According to r2SCAN, Cu2GaBSe4 in I-4 (remark: signs depend on the cell's orientation) has a r51^el of 2.16 pm/V, a r41^el of 1.38 pm/V, a r13^el of 2.18 pm/V and a r63^el of 1.40 pm/V.
At the HSE06 level, Ca4Ti3SnSi4O20 in #2 shows a calculated band-gap energy of 4.99 eV.
At the r2SCAN level, YZnIn6 intermetallic in #123 shows a real part of the dielectric constant at a wavelength of 633 nm of -30 and an imaginary part of the relative permittivity at 633 nm of 27.
At the r2SCANh level, cubic Ca3N2 shows a net magnetization of 0.00 μB/atom.
According to r2SCAN, C on B's site next to N on B's site in h-BN in P63/mmc has a binding energy of the complex ((C_B-N_B)⁺² from C_B⁺¹ + N_B⁺¹, energy cost of separating the pair) of -1.53 eV, a binding energy of the complex ((C_B-N_B)⁺¹ from C_B⁺¹ + N_B⁰, energy cost of separating the pair) of -0.18 eV and a binding energy of the complex ((C_B-N_B)⁰ from C_B⁰ + N_B⁰, energy cost of separating the pair) of 0.74 eV.
At the PBEsol level, a (001)-oriented surface of iron boride FeB in #62 (slab thickness = 4.0 Å) shows a mean nearest-neighbour (NN) spacing of 1.862 Å, a separation of the film's two opposite outermost atomic planes of 2.856 Å and a shortest interatomic distance d_min of 1.678 Å.
At the r2SCAN level, Cs2TiGe3O9 in P63/m shows a hole effective mass in the ab plane of 11 m₀ and an effective mass of holes in the c direction of 2.1 m₀.
According to r2SCAN, neutral V_S in calcium gallium sulfide CaGa2S4 in #66 (8l site at (0.23, 0.92, 0), under S-rich conditions) has an E_f (unrelaxed) of 3.62 eV and a ΔM_tot of 0.0 μ_B.
At the a learned potential level, amorphous Si0.8Sr0.2O1.38N0.28 shows a ρ of 2.884 g/cm³, a number density (ρN) of 70.001 atoms/nm³ and a ⟨CN_cation⟩ of 4.557.
According to TASK, PbGe2Si5 in Pmm2 (at 8 GPa) has a reflectance at 589 nm of 35.93 %, a refractive index at 193 nm of 1.435 and a k at 193 nm of 2.884.
According to HSE06, ZnV4(PO4)6 in #2 has a calculated minimum direct energy gap of 2.81 eV.
At the r2SCAN level, the hafnium tantalum tungsten silicide Hf4TaW3Si4 in #121 ((001) in-plane biaxial strain of -2.25%) shows a lowest zone-centre optic mode frequency (negative when imaginary) of -30.90 1/cm.
According to r2SCAN, the (101) surface of Na2MnGeS4 in I-4 (remark: perhaps lowered by a distortion) has a specific surface energy of 0.45 J/m2.
According to r2SCAN, Ca3AgGa3 in C2/m (remark: metallic, and in good metals electrons carry most of the heat) has a B/G ratio of 2.19, a longitudinal speed of sound of 4.22 km s⁻¹, a transverse sound velocity of 2.25 km s⁻¹, an average speed of sound of 2.51 km s⁻¹, a T_Debye of 258 K and a minimum lattice contribution to the thermal conductivity of 0.58 W m⁻¹ K⁻¹.
At the r2SCAN level, Fe2CuGa intermetallic in #139 shows a nearest-neighbour Cu–Ga distance of 2.51 Å and a closest Fe–Fe contact distance of 2.51 Å.
According to r2SCAN, Sc_Hf in ordered Hf0.5Zr0.5O2 in #7 (ordered alloy phase) has a (0/-1) charge transition level above the VBM of 0.09 eV.